Simulation summary

At the DFT (r2SCAN) level, InAl(BO₃)₂ (C2) shows a total magnetic moment per atom of 0.00 Bohr magnetons per atom.
According to hybrid DFT (HSE06), Si 2p3/2 in scandium aluminum silicide (Sc₂AlSi₂) (P4/mbm) has a binding energy EB (EF = 0) of 99.04 eV.